First-principles data

1. BeHg3S2Se2 (Fmm2), +2% biaxial strain in the (001) plane, other dimensions held: TM energy relative to the unstrained cell 7.144 meV/atom, mean in-plane stress, positive in tension 2.333 GPa
2. hexagonal CaZnSn (P63mc, No. 186): PBEsol+SOC electron phonon coupling lambda 0.11, three lowest branches share of lambda 26 %, superconducting temperature 0.00 K, superconducting temperature anisotropic 0.00 K, Sommerfeld coefficient with phonon enhancement 0.93 mJ/(K² mol of formula units), states of both spins at Fermi level 0.12 per eV per atom
3. orthorhombic BaTm2Te4 (Pnma, No. 62): r2SCAN+rVV10 elastic constant (C11) 78.6 GPa, elastic constant (C12) 25.9 GPa, elastic constant (C13) 29.5 GPa, elastic constant (C22) 79.1 GPa, elastic constant (C23) 33.9 GPa, elastic constant (C33) 81.2 GPa
4. rhombohedral Ca2Pd6SiB (R-3m, No. 166): r2SCAN meta-GGA field gradient Vzz (Ca) 0.73 ×10²¹ V/m², field gradient's asymmetry (Ca) 0.00, quadrupole coupling size (Ca) 0.721 MHz, highest NQR line (Ca) 0.154 MHz, field gradient Vzz (Pd) -8.10 ×10²¹ V/m², field gradient's asymmetry (Pd) 0.26
5. B20 nickel monosilicide (P213, No. 198), -2.4% uniaxial strain along [001]: r2SCAN meta-GGA lowest optical phonon at the zone centre (negative if imaginary) 94.48 cm⁻¹
6. tetragonal MgZnTe2 (I-42d, No. 122), substitutional Sm impurity at the Zn site, in the growth that favours it most: r2SCAN+rVV10 with HSE06 band edges (remark: further charges may be stable) formation energy with Fermi level in mid gap 1.57 eV
7. amorphous Al49Y24Hf18Zr9 oxide: r2SCAN+rVV10 (remark: a learned potential made the glass) density 5.146 g/cm³, Young's modulus 125.418 GPa, mean coordination of the cations 5.391, mean bond length 2.037 Å, formation energy -3.519 eV/atom
8. tetragonal SRO (I4/mcm, No. 140), dilute Cu solute: r2SCAN meta-GGA (remark: it replaces Ru) heat of solution at saturation -0.32 eV, change of volume 1.6 Å³ per solute atom, solute moment 0.4 μB
9. orthorhombic Ca2MgAsBi (Cmc21, No. 36): DFT (PBEsol) hole mass (harmonic mean over directions) 0.331 m_e
10. monoclinic Cs2YAcS4 (P2/m, No. 10): r2SCAN+rVV10 field gradient Vzz (Y) 3.10 ×10²¹ V/m², field gradient's asymmetry (Y) 0.17, field gradient Vzz (Ac) 19.0 ×10²¹ V/m², field gradient's asymmetry (Ac) 0.63
11. monoclinic La8In3 (C2/m, No. 12): r2SCAN meta-GGA bulk modulus 35 GPa
12. monoclinic BaNi2Al2 (C2/m, No. 12): DFT (PBEsol) lowest optical phonon at the zone centre (negative if imaginary) 28.89 cm⁻¹
13. rhombohedral CaPd4Zn2Al (R-3m, No. 166): r2SCAN meta-GGA shear modulus 23.7 GPa, Young's modulus 64.7 GPa, Poisson ratio 0.36, density 7.85 g/cm³, hydrostatic bulk modulus 63.4 GPa, universal anisotropy index 5.1
14. Pb3GeS3Se (Pmmm), on the lattice of SnPb3S3Se: r2SCAN meta-GGA (remark: without LO-TO splitting) highest zone-center phonon frequency 193 cm-1
15. trigonal AlGeP (P3m1, No. 156): DFT (PBEsol) mean electron effective mass 0.34 m_e
16. rhombohedral CeHBr2 (R3m, No. 160): r2SCAN+rVV10 nearest neighbours (Ce–H) 2.33 Å, nearest neighbours (Ce–Br) 3.03 Å